First-principles data

r²SCAN+rVV10 predicts that Ho2O3 (Ia-3) has a density ρ of 8.68 g/cm3 and a ΔE vs. competing phases of -548 meV atom⁻¹. Experimentally, it has a density of 8.36 g/cm³ (cubic).